Simulation summary

Formula, Space group, Theory, Remark, Result
In1 La1 O1 Se2, Aem2, PBEsol, -, unit cell volume 448.4 Å³; number of atoms in the cell 20; volume per atom 22.42 Å³
N1 Na1 O2, Imm2, PBEsol, -, volume of the conventional unit cell 106.2 Å³; number of formula units Z 2; volume per atom 13.27 Å³
lonsdaleite Si, -, modified Tersoff (force field), -, volume of the unit cell 80.21 Å³; number of atoms in the cell 4
Au6 Ba5, Cmmm, r2SCAN, -, unit cell volume (Z = 2) 715.4 Å³
Heusler compound CrRu2Si, -, PET-OMat-S (machine-learned potential), not the ground state, unit cell volume 207.0 Å³; number of atoms in the cell 16
Ag1 In1 Te3 Zn1, Cm, PET-OMat-S (machine-learned potential), -, volume of the conventional unit cell 398.5 Å³; number of atoms in the cell 12
Ge1 S4 Si1, I41/a, vdW-DF, -, volume of the conventional unit cell 565.2 Å³; number of formula units Z 4
Zr3Ta3NiGe2, P-62m, PBEsol, -, conventional cell volume (Z = 1) 157.6 Å³